Simulation summary

r²SCAN run on AuTaZr in P4/nmm finished: volume of the conventional unit cell = 115.2 Å³, number of atoms in the cell = 6
GGA-PBEsol run on AuGa2Zn in Cmcm finished: unit cell volume (Z = 4) = 274.3 Å³
DFT-LDA run on Ag2AlInSe2Te2 in P1 finished: cell volume = 222.7 Å³, number of formula units Z = 1
GGA-PBEsol run on CaSnO3 in R-3 finished: unit cell volume (hexagonal axes, 30 atoms) = 399.6 Å³
rev-vdW-DF2 run on GaInSe3 in R3m finished: volume of the conventional unit cell (hexagonal axes) = 353.1 Å³, number of atoms in the cell = 15
DFT-LDA run on tetragonal SnTiO3 in P4mm finished: conventional cell volume = 61.98 Å³, number of atoms in the cell = 5
r2SCAN+rVV10 run on Ag3RbSe2 in C2/m finished: volume of the conventional unit cell (24 atoms) = 584.9 Å³
GGA-PBEsol run on C4Hf2TaV in R-3m finished: conventional cell volume (hexagonal axes) = 263.6 Å³, number of formula units Z = 3
PET-OMat-S (machine-learned potential) run on Fe4Ir in I4/m finished: unit cell volume = 123.6 Å³, number of atoms in the cell = 10, volume per atom = 12.36 Å³
PET-OMat-S (machine-learned potential) run on As4SSe5 in C2/m finished: unit cell volume = 498.0 Å³, number of atoms in the cell = 20
optB88-vdW run on ordered Mg0.5Zn0.5CoF5 in C2 finished: cell volume V = 344.9 Å³, number of atoms in the cell = 28, volume per atom = 12.32 Å³
EAM (force field) run on Cu3NiPt2 in C2/m finished: unit cell volume (12 atoms) = 144.8 Å³
r2SCAN+SOC run on TaVSi2As2 in P4mm finished: unit-cell volume = 91.06 Å³, number of atoms in the cell = 6
GGA-PBEsol run on InSb-I finished: unit cell volume = 277.3 Å³, number of formula units Z = 4
PET-OMAD-S (machine-learned potential) run on AsP2Sb3Sr3Zn6 in P31m finished: volume of the unit cell = 350.4 Å³, number of atoms in the cell = 15
GGA-PBEsol run on S5SeTeZn7 in R3m finished: unit cell volume (hexagonal axes, Z = 3) = 875.6 Å³